La₃BiS₆ [R-3] | PBEsol, with HSE06's band energies | percentage of hole resistivity due to acoustic phonon scattering (rounded to the nearest 5%): 0.00 % | momentum relaxation time τm for holes: 6 fs | mobility of holes in the c direction for tetragonal, trigonal or hexagonal symmetry: 10 cm2/V·s | hole mobility μh along the most favorable axis, calculated with full matrix elements: 10 cm2/V·s | p-type Seebeck coefficient magnitude predicted by that model for 10¹⁸ carriers/cm³: 570 μV K⁻¹ | density of states effective mass m*d of holes from HSE06 bands: 2.66 m_0